Cd$_{5}$TeS$_{4}$ (space group I$\bar{4}$m2, no. 119) was studied in r²SCAN + SOC (remark: The undoped crystal's own electrons and holes change the coefficient by 10 μV/K or more up to 10¹⁸ per cm³ at 900 K, and the second set's often at heavier doping and lower temperature too. Those values hang on the gap, and on giving electrons and holes the same relaxation time. r2SCAN usually makes a gap too narrow. HSE06 gives these bands a gap of 1.21 eV), where its undoped Seebeck coefficient with scattering by density of states (600 K) equals -666 μV/K and its undoped Seebeck coefficient with scattering by density of states (900 K) equals -438 μV/K.

Within r2SCAN, HfCrAs (space group P$\bar{6}$2m, no. 189) is found to have a calculated band gap of 0.00 eV.

Within r2SCAN, CuInGa$_{5}$ (space group P4/mmm, no. 123) is found to have a formation energy of 0.10 eV/atom.

Within r2SCAN, TmRuZn (space group Pnma, no. 62) (remark: 4f moments left out) is found to have a magnetic moment of 0.00 μB/atom.

Within r2SCAN, EuGd$_{2}$BeO$_{5}$ (space group P2$_{1}$/c, no. 14) is found to have a field gradient Vzz (Eu) of 8.53 ×10²¹ V/m², a field gradient's asymmetry (Eu) of 0.17, a quadrupole coupling size (Eu) of 186 MHz, a highest NQR line (Eu) of 55.6 MHz, a field gradient Vzz (Be) of -0.20 ×10²¹ V/m² and a field gradient's asymmetry (Be) of 0.91.

Within r2SCAN, Ca9Pd (space group P63/mcm) (wavelength: 633, thickness: 10) is found to have a least plasma energy over polarisations of 2.10 eV, a ratio of the second-greatest to the greatest of the three principal plasma energies of 0.87, a width of the clear window above the lowest plasmon of 0.00 eV, a reflectance at 633 nm of 74 %, a plasmonic quality −ε1/ε2 at 633 nm of 1.81 and a lightness L* of 88.

Within r²SCAN + SOC, CsMo$_{3}$Se$_{3}$ (space group P6$_{3}$/m, no. 176) (remark: The undoped crystal's own electrons and holes change the coefficient by 10 μV/K or more up to 10²⁰ per cm³ at 300 K, up to 10²⁰ at 600 K and up to 10²⁰ at 900 K, and the second set's often at heavier doping and lower temperature too. Those values, of which some even have their sign reversed, hang on the gap, and on giving electrons and holes the same relaxation time. r2SCAN usually makes a gap too narrow. HSE06 gives these bands a gap of 0.02 eV) is found to have a undoped conductivity over relaxation time (a, 300 K) of 0.0054 ×10¹⁸ per Ω m s, a undoped conductivity over relaxation time (a, 600 K) of 0.021 ×10¹⁸ per Ω m s, a undoped conductivity over relaxation time (a, 900 K) of 0.053 ×10¹⁸ per Ω m s, a undoped conductivity over relaxation time (c, 300 K) of 160 ×10¹⁸ per Ω m s, a undoped conductivity over relaxation time (c, 600 K) of 190 ×10¹⁸ per Ω m s and a undoped conductivity over relaxation time (c, 900 K) of 190 ×10¹⁸ per Ω m s.

Zn$_{2}$WO$_{4}$ (space group C2/c, no. 15) was studied in r²SCAN+U, where its density equals 6.71 g/cm³ and its energy above competing phases equals 133 meV/atom.